Calculated properties

crystal; symmetry; system; method; remark; result
PtRh2Pd; I-4m2; -; SevenNet-l3i5 (machine-learned potential); -; lowest optical phonon at the zone centre (negative if imaginary) 94.24 cm⁻¹
NbMoRh2Pt2Zn2; C222; -; SevenNet-l3i5 (machine-learned potential); -; lowest optical phonon at the zone centre (negative if imaginary) 49.21 cm⁻¹
Hf2CS; R-3m; -; DFT-PBEsol; -; "lowest optical phonon at the zone centre (negative if imaginary) 136.3 cm⁻¹; resistivity from phonons at 300 K (in the basal plane) 21.59 μΩ cm; resistivity from phonons at 300 K (along c) 123.0 μΩ cm; electron-phonon coupling constant λ 0.385; electrons' mean free path at 300 K 8.075 nm"
TaZr3C2N2; R-3m; +3% biaxial strain in the (0001) plane, other dimensions held; PET-OMat-S (machine-learned potential); -; lowest optical phonon at the zone centre (negative if imaginary) 92.91 cm⁻¹
Ag2CuMg4; R-3m; -; DFT-PBEsol; -; "lowest optical phonon at the zone centre (negative if imaginary) 62.29 cm⁻¹; resistivity from phonons at 300 K (in the basal plane) 5.706 μΩ cm; resistivity from phonons at 300 K (along c) 9.047 μΩ cm; electron-phonon coupling constant λ 0.243; electrons' mean free path at 300 K 20.34 nm"
BeCd2O3; Imm2; -; DFT-HSE06; -; lowest optical phonon at the zone centre (negative if imaginary) -45.38 cm⁻¹
Ag2SrTe2; P-3m1; -; DFT (LDA); -; lowest optical phonon at the zone centre (negative if imaginary) 30.63 cm⁻¹
ScMgNS; P4/mmm; -; DFT-PBEsol; -; lowest optical phonon at the zone centre (negative if imaginary) -193.9 cm⁻¹
SnGeSi4; Imm2; -; DFT-PBEsol; -; "lowest optical phonon at the zone centre (negative if imaginary) 72.17 cm⁻¹; mean lattice thermal conductivity at 300 K 43.15 W/(m K); mean lattice thermal conductivity at 300 K with a single isotope of each element 48.34 W/(m K)"
LiO8; Cm; -; DFT-r2SCAN; doubtful: the cells may differ in a second way, such as a distortion that only some of them made, so their differences needn't come from the stated change; lowest optical phonon at the zone centre (negative if imaginary) -46.42 cm⁻¹
SrBaO4; Cmmm; +1% biaxial strain in the (100) plane, other dimensions held; DFT (LDA); -; "lowest optical phonon at the zone centre (negative if imaginary) -121.0 cm⁻¹; mean electronic relative permittivity 3.548; long-wavelength refractive index (mean over directions) 1.883"
Al2Ir2FeMnZr2; P-4m2; -; PET-OMat-S (machine-learned potential); -; lowest optical phonon at the zone centre (negative if imaginary) 104.9 cm⁻¹